Ta₂NbC₃ (space group P-3m1, No. 164) by DFT (r2SCAN) -> unit-cell volume (Z = 1) 66.95 Å³
β-MoSi₂ (space group P6₂22, No. 180) by SCAN -> unit-cell volume 119.4 Å³, number of atoms in the cell 9
WMoAl₂ (space group Pmmm, No. 47) by optB88-vdW -> unit-cell volume 62.73 Å³, number of formula units Z 1
Cr₃TiSi₄ (space group R3, No. 146) by MACE-MPA-0 (machine-learned potential) -> unit-cell volume (hexagonal axes, Z = 3) 315.0 Å³
Fe₃Co₃Pt₂ (space group Fmmm, No. 69) by DFT (PBEsol) -> unit-cell volume 385.5 Å³, number of atoms in the cell 32
rock-salt SrS by DFT (PBE) -> unit-cell volume (Z = 4) 223.3 Å³
MgHg₃Se₃Te (space group P3m1, No. 156) by PET-MAD-S 1.6+D3(BJ) (machine-learned potential) -> unit-cell volume 238.2 Å³, number of formula units Z 1
HgAs₂O₆ (space group P-31m, No. 162) by DFT (r2SCAN) -> unit-cell volume (9 atoms) 103.5 Å³
K₂UO₄ (space group I4/mmm, No. 139) by DFT (r2SCAN) -> unit-cell volume (14 atoms) 248.7 Å³
La₂Co₂Ge₂C (space group C2/m, No. 12) by DFT (r2SCAN) -> unit-cell volume (Z = 2) 258.0 Å³
La₆IrPt₅ (space group C2/m, No. 12) by DFT (r2SCAN) -> unit-cell volume 643.0 Å³, number of formula units Z 2, volume per atom 26.79 Å³
RaSrBiSbO6 (space group F-43m) by r2SCAN50 -> unit-cell volume 607.2 Å³, number of formula units Z 4